Q: What does the Bethe-Salpeter equation for an X-ray absorption spectrum (on r2SCAN's bands) give for Si$_{5}$O$_{9}$(C$_{2}$O$_{4}$) (C2) (element: C)?
A: The σ$_{abs}$ at the first C K-edge XAS peak (BSE) is 7.20 Mb.